Simulation summary

crystal	space group	theory	shear modulus [GPa]	Young's modulus [GPa]
DyGaO3	R3m	r2SCAN meta-GGA	71	188